First-principles data

At the r²SCAN+U level, BiIn₂CrO₆ (R3) shows an E above hull of 98 meV per atom, a mass density of 7.59 g cm⁻³ and a formation enthalpy with spin-orbit coupling of -1.758 eV per atom.
According to r²SCAN+U, La2Co2O5 (Pnma) has a modulus of rigidity (G) of 38.4 GPa, a Young modulus of 104 GPa, a Poisson ratio (ν) of 0.35, a mass density of 6.34 g cm⁻³, an inverse volume compressibility of 114 GPa and an elastic anisotropy (universal index) of 0.52.
According to r²SCAN+rVV10, cesium aluminum chloride (Pnma) has an E above hull of 0.0 meV per atom, an E_coh per atom of 3.77 eV per atom and a mass density of 2.69 g cm⁻³.
According to r²SCAN+rVV10 shifted to the HSE06 gap, Ca₅Sn₂Te₂ (Cmce) has a theoretical offset of the absorption onset above the band gap of 0.17 eV, a direct absorption onset at α = 10 μm⁻¹ of 1.63 eV, an α at 589 nm (direct transitions only) of 53 per μm and a limiting efficiency of a 0.5-micrometre-thick solar cell based on the direct absorption spectrum of 28.6 %.